Mg5Au4Ga4 (I4/m); r2SCAN; real dielectric function ε_1(633 nm) -26; ε_2 at 633 nm 23
Mg3ZrRh4 intermetallic (R-3m, rhombohedral); r2SCAN; real dielectric function ε_1(633 nm) -3.8; ε_2 at 633 nm 16
Y2MgPd (P4/mmm); r2SCAN; real dielectric function ε_1(633 nm) -2.7; ε_2 at 633 nm 11
NbPtAu intermetallic (Cmcm, orthorhombic); r2SCAN; real dielectric function ε_1(633 nm) -6.1; ε_2 at 633 nm 24